{"compound": "monoclinic Sn₂OF₂", "space_group": "C2/m, monoclinic", "method": "r²SCAN+rVV10", "formation energy [eV per atom]": -2.04}
{"compound": "tetragonal Y₄CBi₂", "space_group": "I4/mmm, tetragonal", "method": "r²SCAN+rVV10", "formation energy [eV per atom]": -0.84}
{"compound": "tetragonal LaPd₂O₄", "space_group": "I4₁/a, tetragonal", "method": "r2SCAN", "formation energy [eV per atom]": -1.77}
{"compound": "triclinic GeSb₂Se₆", "space_group": "P1, triclinic", "method": "r²SCAN+rVV10", "formation energy [eV per atom]": -0.22}